cadmium zinc telluride (Cd$_2$ZnTe$_3$) (P3m1)
functional: r2SCAN+SOC
unit cell volume: 197.9 Å³
number of atoms in the cell: 6

Na2HfS3 (C2/m)
functional: r2SCAN meta-GGA
unit cell volume: 497.5 Å³
number of atoms in the cell: 24

V-Pd compound VPd$_5$ (Cmmm)
functional: PET-OMat-S (machine-learned potential)
unit cell volume: 178.5 Å³
number of atoms in the cell: 12
volume per atom: 14.87 Å³

Zn$_4$P$_2$IBr (I$\bar{4}$)
functional: DFT-LDA
unit cell volume: 370.2 Å³
number of formula units Z: 2

L12 Cu3Ag (Pm-3m)
functional: r2SCAN meta-GGA
unit cell volume: 51.76 Å³
number of atoms in the cell: 4

In$_3$NP$_2$ (Cmc2$_1$)
functional: MACE-MPA-0 (machine-learned potential)
unit cell volume (24 atoms): 534.6 Å³
volume per atom: 22.27 Å³

CdHg$_3$S$_2$Se$_2$ (P3m1)
functional: DFT (PBE)
unit cell volume (8 atoms): 228.9 Å³

magnesium silver vanadium oxide (MgAgVO$_4$) (I$\bar{4}$)
functional: PET-OMat-S (machine-learned potential)
unit cell volume (Z = 2): 224.5 Å³
volume per atom: 16.04 Å³

Pt-Ag compound Pt$_4$Ag (I4/m)
functional: HSE06 hybrid DFT
unit cell volume (10 atoms): 155.6 Å³

W-Mo compound WMo$_3$ (Immm)
functional: r2SCAN+SOC
unit cell volume: 125.7 Å³
number of formula units Z: 2

LaFeSi (P4/nmm)
functional: DFT (PBE)
unit cell volume: 120.9 Å³
number of formula units Z: 2
volume per atom: 20.15 Å³

Mn-Fe-Ni compound MnFe$_4$Ni$_5$ (P4/m)
functional: r2SCAN meta-GGA
unit cell volume: 114.1 Å³
number of atoms in the cell: 10

C6H12O2 (P-1)
functional: r2SCAN+D3(BJ)
unit cell volume (40 atoms): 328.2 Å³

Co2NiCu (P21/m)
functional: HSE06 hybrid DFT
remark: doubtful
unit cell volume (8 atoms): 94.83 Å³

Li$_2$SiTeO$_6$ (P$\bar{3}$1c)
functional: r2SCAN+rVV10
unit cell volume: 201.2 Å³
number of atoms in the cell: 20

C$_2$H$_{12}$In$_2$N$_2$ (P2$_1$/c)
functional: PET-MAD-S 1.6+D3(BJ) (machine-learned potential)
unit cell volume: 413.6 Å³
number of formula units Z: 2

NiCu (Pm-3m)
functional: DFT (PBEsol)
unit cell volume: 21.70 Å³
number of atoms in the cell: 2

lithium strontium zirconium fluoride (LiSrZr$_2$F$_{11}$) (Cm)
functional: r2SCAN meta-GGA
unit cell volume (30 atoms): 449.4 Å³
volume per atom: 14.98 Å³

iron titanium oxide (FeTiO$_3$) (P1)
functional: r2SCAN+U
unit cell volume (10 atoms): 106.2 Å³
volume per atom: 10.62 Å³

Ti$_2$Sn$_3$S$_5$Se$_5$ (P3m1)
functional: PET-OMAD-S+D3(BJ) (machine-learned potential)
unit cell volume (15 atoms): 312.9 Å³

Bi4Te5Se (R3m)
functional: PET-MAD-S 1.6+D3(BJ) (machine-learned potential)
unit cell volume (hexagonal axes): 1016 Å³
number of atoms in the cell: 30

indium gallium aluminum antimonide (In$_2$GaAlSb$_4$) (R3m)
functional: DFT (PBEsol)
unit cell volume (hexagonal axes): 762.4 Å³
number of formula units Z: 3
volume per atom: 31.77 Å³

lanthanum yttrium selenide (La$_3$YSe$_6$) (P3m1)
functional: MACE-MPA-0 (machine-learned potential)
unit cell volume: 297.3 Å³
number of formula units Z: 1

strontium iron ruthenium oxide (Sr$_2$FeRuO$_6$) (Fm$\bar{3}$m)
functional: HSE06 hybrid DFT
unit cell volume (Z = 4): 481.6 Å³

La-Ni-Ga compound LaNi$_2$Ga$_2$ (I4/mmm)
functional: r2SCAN meta-GGA
unit cell volume (10 atoms): 173.4 Å³
volume per atom: 17.34 Å³

CsNaPdI2Br4 (I-4m2)
functional: r2SCAN meta-GGA
unit cell volume (Z = 2): 627.0 Å³
volume per atom: 34.83 Å³

Sc2Zr3WN6 (C2/m)
functional: r2SCAN meta-GGA
unit cell volume: 546.7 Å³
number of formula units Z: 4

indium arsenide (In$_4$As) (P$\bar{3}$m1)
functional: DFT (PBEsol)
unit cell volume (5 atoms): 121.1 Å³

LaY2GaO6 (Cmc21)
functional: r2SCAN meta-GGA
unit cell volume: 562.8 Å³
number of atoms in the cell: 40

zinc chromium oxide (ZnCrO$_4$) (Cmcm)
functional: r2SCAN meta-GGA
unit cell volume (Z = 4): 286.1 Å³

CuPt-ordered InP$_{0.5}$As$_{0.5}$
functional: PBE+D3
unit cell volume (hexagonal axes): 331.7 Å³
number of atoms in the cell: 12

lanthanum palladium germanide (La$_3$Pd$_2$Ge$_2$) (Immm)
functional: PET-MAD-S 1.6 (machine-learned potential)
unit cell volume (Z = 2): 355.4 Å³